DFT results

SiH4 in C2/c, monoclinic | HSE06+D3 (remark: doubtful: two programs disagree under rev-vdW-DF2) | volume 13.5 Å³ per atom
Mg2GeTe4 in I-4, tetragonal, (102) face | r2SCAN+rVV10 | surface energy 0.51 J/m²
LaSiBO5 stillwellite in P31, trigonal | r2SCAN meta-GGA | spontaneous polarisation 3.4 μC/cm² | switching barrier upper bound 0.7 meV/atom | polar well depth upper bound 0.7 meV/atom | ideal switching field upper bound 8.1 MV/cm | non-polar reference's energy above the crystal 0.7 meV/atom
9R-BaSiO3 | DD-r2SCANH with spin-orbit coupling | excess of the least direct gap over the band gap by DD-r2SCANH 0.27 eV
Ba3GeO5 in P-43m, cubic, conduction electrons | HSE06 + SOC | highest power factor over relaxation time (300 K) 2.7 ×10¹⁰ W/(m K² s) | highest power factor over relaxation time (600 K) 7.3 ×10¹⁰ W/(m K² s) | highest power factor over relaxation time (900 K) 13 ×10¹⁰ W/(m K² s)
Cu7Ag in Fmmm | r2SCAN meta-GGA | shear modulus 47.4 GPa | Young's modulus 129 GPa | Poisson ratio 0.36 | density 9.40 g/cm³ | hydrostatic bulk modulus 153 GPa | universal anisotropy index 1.9
YRhGa5 in P4/mmm, tetragonal | r2SCAN meta-GGA | permittivity at 633 nm (ε1) 1.2 | permittivity at 633 nm (ε2) 25
ordered Sr0.25Ca0.75S in Cmmm, orthorhombic | r2SCAN meta-GGA | gap slope with pressure -37.5 meV/GPa | calculated gap slope with log volume 2.21 eV | calculated least direct gap slope with log volume 2.21 eV | hydrostatic bulk modulus 58.8 GPa